Simulation summary

Crystal	Space group	Method	Result
LuYB8	Pmc2_1, #26	MACE-MPA-0 (machine-learned potential)	cell volume V 198.9 Å³; number of formula units Z 2
Ge5Si3S16	P1	optB86b-vdW	volume of the unit cell 575.3 Å³; number of atoms in the cell 24; volume per atom 23.97 Å³
Sr3Ni2Au6Sn3	C2/m, #12	DFT-PBE	conventional cell volume (Z = 2) 632.8 Å³
cubic perovskite lead metastannate	Pm-3m, #221	DFT (r2SCAN)	unit cell volume 67.72 Å³; number of atoms in the cell 5
Pt2B	Fddd, #70	DFT (r2SCAN)	unit cell volume (Z = 16) 630.4 Å³
In2GaBNP3	P1, #1	DFT (r2SCAN)	unit cell volume (8 atoms) 140.4 Å³; volume per atom 17.55 Å³
KNa2TlCl4	P2/m, #10	DFT-PBEsol	conventional cell volume 210.8 Å³; number of formula units Z 1
Y2Cd	P6_3/mmc, #194	DFT (r2SCAN)	cell volume V (6 atoms) 169.4 Å³; volume per atom 28.23 Å³
In2PbF4	I4/mmm	DFT (LDA)	volume of the conventional unit cell 243.3 Å³; number of formula units Z 2; volume per atom 17.38 Å³
MoTe2	P21/m	PBE+D3(BJ)	cell volume V 290.9 Å³; number of atoms in the cell 12
Nb2CuGe	P4/mmm	DFT (LDA)	conventional cell volume (4 atoms) 59.64 Å³
CsK2Na3Cl6	C2/m, #12	r²SCAN+rVV10	volume of the conventional unit cell 658.1 Å³; number of formula units Z 2
GeSiH	P-3m1, #164	r²SCAN+rVV10	unit cell volume (6 atoms) 104.9 Å³; volume per atom 17.49 Å³
rock-salt germanium monosulfide	-	DFT (r2SCAN)	unit cell volume 156.4 Å³; number of formula units Z 4; volume per atom 19.55 Å³
ferroelectric LiTaO3	R3c	CHGNet 0.3.0 (machine-learned potential)	unit cell volume (hexagonal axes) 328.1 Å³; number of formula units Z 6; volume per atom 10.94 Å³
MgHg2ZnTe4	I-42m, #121	r²SCAN+rVV10	unit cell volume 522.2 Å³; number of formula units Z 2
Ni2Sc2Te5	C2/m, #12	r²SCAN+rVV10	unit cell volume 3744 Å³; number of atoms in the cell 144
BaSn2As2	P-3m1, #164	hybrid DFT (HSE06)	unit cell volume (5 atoms) 157.9 Å³
Ni4CoAu2In3	Pm, #6	MACE-MPA-0 (machine-learned potential)	unit cell volume (10 atoms) 166.1 Å³
HgPtCl6	C2/m, #12	MACE-MPA-0+D3(BJ) (machine-learned potential)	unit cell volume 400.0 Å³; number of formula units Z 2
TeS2 (tellurium disulfide)	P-3m1, #164	rev-vdW-DF2	unit cell volume 72.73 Å³; number of formula units Z 1
ZrGe2Si3N8	Cc, #9	DFT-PBEsol	cell volume 681.4 Å³; number of atoms in the cell 56
Hf8Ir2AgAu	I4/mmm, #139	HSEsol	unit cell volume (Z = 2) 461.2 Å³
PdZnBi	F-43m, #216	DFT-PBEsol	unit-cell volume 249.7 Å³; number of atoms in the cell 12